Simulation summary

Task: estimate the r2SCAN result for rhombohedral CaMgAg<sub>4</sub>Zn<sub>2</sub> (R-3m).
Answer: formation energy -0.13 eV/atom

Q: What does r2SCAN give for rhombohedral Zr<sub>12</sub>Ti<sub>3</sub>CrRu<sub>8</sub>O<sub>4</sub> (R-3m)?
A: The bulk modulus is 194 GPa.